Computed values

DFT (PBE) predicts that AgCuZn2 (space group P4/mmm) has a cell volume V of 58.42 Å³ and a number of formula units Z of 1.
LAK gives CsCl-type YSb (space group Pm-3m) a cell volume V of 56.65 Å³ and a number of formula units Z of 1.
DFT (PBEsol) predicts that ZrWGe (space group Pnma) has a cell volume V (12 atoms) of 205.4 Å³ and a volume per atom of 17.11 Å³.
DFT (PBE) gives B1 HfN a cell volume V (Z = 4) of 94.18 Å³.
OFR2 gives Ba2ZnAl7 (space group P-4m2) a cell volume V of 228.5 Å³, a number of formula units Z of 1 and a volume per atom of 22.85 Å³.
DFT (PBEsol) gives Pb2SSe (space group R-3m) a cell volume V (hexagonal axes, 12 atoms) of 324.3 Å³.
DFT (r2SCAN) predicts that Ba3SrIn (space group C2/m) has a cell volume V of 1062 Å³ and a number of atoms in the cell of 20.
rev-vdW-DF2 gives BaYNi2Si2 (space group P4mm) a cell volume V of 123.3 Å³ and a number of atoms in the cell of 6.